## Cs2BrClF8 (#71)
DFT (r2SCAN) results
distance between the nearest chlorine and fluorine atoms: 1.82 Å
distance between the nearest bromine and fluorine atoms: 1.90 Å
distance between the nearest cesium and fluorine atoms: 3.03 Å